We ran HSE06 + SOC on holes in orthorhombic Ag3PTe4 (Pmn2_1, no. 31) and found that its highest power factor over relaxation time (600 K) is 16 ×10¹⁰ W/(m K² s) and its highest power factor over relaxation time (900 K) is 24 ×10¹⁰ W/(m K² s).
When electrons in α-quartz BeF2 (P3121) is calculated with HSE06 + SOC, the highest power factor over relaxation time (300 K) is 3.4 ×10¹⁰ W/(m K² s), the highest power factor over relaxation time (600 K) is 9.5 ×10¹⁰ W/(m K² s) and the highest power factor over relaxation time (900 K) is 17 ×10¹⁰ W/(m K² s).
When conduction-band electrons in monoclinic Ge2P2S6 (Pc, no. 7) is calculated with r2SCAN + SOC, the highest power factor over relaxation time (300 K) is 7.6 ×10¹⁰ W/(m K² s), the highest power factor over relaxation time (600 K) is 16 ×10¹⁰ W/(m K² s) and the highest power factor over relaxation time (900 K) is 21 ×10¹⁰ W/(m K² s).
When holes in rhombohedral Y3Ag3TiS8 (R-3m, no. 166) is calculated with HSE06 + SOC, the highest power factor over relaxation time (300 K) is 23 ×10¹⁰ W/(m K² s), the highest power factor over relaxation time (600 K) is 47 ×10¹⁰ W/(m K² s) and the highest power factor over relaxation time (900 K) is 77 ×10¹⁰ W/(m K² s).
When holes in monoclinic SrSb2 (P2_1/m, no. 11) is calculated with r2SCAN + SOC (remark: The undoped crystal's own electrons and holes change the coefficient by 10 μV/K or more up to 10¹⁹ per cm³ at 300 K, up to 10²⁰ at 600 K and up to 10²⁰ at 900 K, and the second set's often at heavier doping and lower temperature too. Those values, of which some even have their sign reversed, hang on the gap, and on giving electrons and holes the same relaxation time. r2SCAN usually makes a gap too narrow. HSE06 gives these bands a gap of 0.07 eV), the highest power factor over relaxation time (with a coefficient of at least 100 microvolt per K, 600 K) is 20 ×10¹⁰ W/(m K² s).
We ran r2SCAN + SOC on holes in In2S3 (Cmc21) and found that its highest power factor over relaxation time (300 K) is 42 ×10¹⁰ W/(m K² s), its highest power factor over relaxation time (600 K) is 72 ×10¹⁰ W/(m K² s) and its highest power factor over relaxation time (900 K) is 83 ×10¹⁰ W/(m K² s).
When holes in zincblende Ge0.5Si0.5 is calculated with r2SCAN + SOC (remark: The undoped crystal's own electrons and holes change the coefficient by 10 μV/K or more up to 10¹⁹ per cm³ at 900 K, and the second set's often at heavier doping and lower temperature too. Those values hang on the gap, and on giving electrons and holes the same relaxation time. r2SCAN usually makes a gap too narrow. HSE06 gives these bands a gap of 1.04 eV), the highest power factor over relaxation time (300 K) is 9.8 ×10¹⁰ W/(m K² s), the highest power factor over relaxation time (600 K) is 33 ×10¹⁰ W/(m K² s) and the highest power factor over relaxation time (900 K) is 64 ×10¹⁰ W/(m K² s).
When conduction-band electrons in monoclinic La2N2Se (C2/c, no. 15) is calculated with r2SCAN + SOC (remark: The undoped crystal's own electrons and holes change the coefficient by 10 μV/K or more up to 10¹⁹ per cm³ at 900 K, and the second set's often at heavier doping and lower temperature too. Those values hang on the gap, and on giving electrons and holes the same relaxation time. r2SCAN usually makes a gap too narrow. HSE06 gives these bands a gap of 1.28 eV), the highest power factor over relaxation time (300 K) is 21 ×10¹⁰ W/(m K² s), the highest power factor over relaxation time (600 K) is 46 ×10¹⁰ W/(m K² s) and the highest power factor over relaxation time (900 K) is 58 ×10¹⁰ W/(m K² s).
We ran HSE06 + SOC on conduction-band electrons in tetragonal LaHO (lanthanum hydride oxide) (P4/nmm, no. 129) and found that its highest power factor over relaxation time (300 K) is 3.6 ×10¹⁰ W/(m K² s).
We ran r2SCAN + SOC on holes in tetragonal Ba3Sc2O6 (I4/mmm, no. 139) and found that its highest power factor over relaxation time (300 K) is 7.4 ×10¹⁰ W/(m K² s), its highest power factor over relaxation time (600 K) is 21 ×10¹⁰ W/(m K² s) and its highest power factor over relaxation time (900 K) is 34 ×10¹⁰ W/(m K² s).
When holes in Cd2Ge2AsP3 (C2) is calculated with r2SCAN + SOC (remark: The undoped crystal's own electrons and holes change the coefficient by 10 μV/K or more up to 10¹⁸ per cm³ at 900 K, and the second set's often at heavier doping and lower temperature too. Those values hang on the gap, and on giving electrons and holes the same relaxation time. r2SCAN usually makes a gap too narrow. HSE06 gives these bands a gap of 1.34 eV), the highest power factor over relaxation time (300 K) is 10 ×10¹⁰ W/(m K² s), the highest power factor over relaxation time (600 K) is 34 ×10¹⁰ W/(m K² s) and the highest power factor over relaxation time (900 K) is 58 ×10¹⁰ W/(m K² s).
We ran r2SCAN + SOC on conduction-band electrons in orthorhombic ordered InAs0.25P0.75 (Amm2, no. 38) and found that its highest power factor over relaxation time (300 K) is 0.95 ×10¹⁰ W/(m K² s), its highest power factor over relaxation time (600 K) is 2.6 ×10¹⁰ W/(m K² s) and its highest power factor over relaxation time (900 K) is 5.0 ×10¹⁰ W/(m K² s).
We ran r2SCAN + SOC on holes in tetragonal MgIn2SnAs4 (I-42m, no. 121) (remark: The undoped crystal's own electrons and holes change the coefficient by 10 μV/K or more up to 10¹⁸ per cm³ at 600 K and up to 10¹⁹ at 900 K, and the second set's often at heavier doping and lower temperature too. Those values hang on the gap, and on giving electrons and holes the same relaxation time. r2SCAN usually makes a gap too narrow. HSE06 gives these bands a gap of 0.85 eV) and found that its highest power factor over relaxation time (300 K) is 8.8 ×10¹⁰ W/(m K² s), its highest power factor over relaxation time (600 K) is 31 ×10¹⁰ W/(m K² s) and its highest power factor over relaxation time (900 K) is 58 ×10¹⁰ W/(m K² s).
When conduction-band electrons in monoclinic LaTiNbO6 (C2, no. 5) is calculated with HSE06 + SOC, the highest power factor over relaxation time (300 K) is 9.1 ×10¹⁰ W/(m K² s), the highest power factor over relaxation time (600 K) is 13 ×10¹⁰ W/(m K² s) and the highest power factor over relaxation time (900 K) is 14 ×10¹⁰ W/(m K² s).
We ran r2SCAN + SOC on conduction-band electrons in antifluorite magnesium methanide (remark: The undoped crystal's own electrons and holes change the coefficient by 10 μV/K or more up to 10¹⁸ per cm³ at 900 K, and the second set's often at heavier doping and lower temperature too. Those values hang on the gap, and on giving electrons and holes the same relaxation time. r2SCAN usually makes a gap too narrow. HSE06 gives these bands a gap of 1.39 eV) and found that its highest power factor over relaxation time (300 K) is 6.9 ×10¹⁰ W/(m K² s), its highest power factor over relaxation time (600 K) is 19 ×10¹⁰ W/(m K² s) and its highest power factor over relaxation time (900 K) is 34 ×10¹⁰ W/(m K² s).
We ran r2SCAN + SOC on conduction-band electrons in monoclinic AgSnVO5 (C2/c, no. 15) and found that its highest power factor over relaxation time (300 K) is 4.8 ×10¹⁰ W/(m K² s), its highest power factor over relaxation time (600 K) is 13 ×10¹⁰ W/(m K² s) and its highest power factor over relaxation time (900 K) is 20 ×10¹⁰ W/(m K² s).